DFT results

TiRuNi₂Ge₂ [#99] / r2SCAN meta-GGA / average volume per atom: 13.4 Å3/atom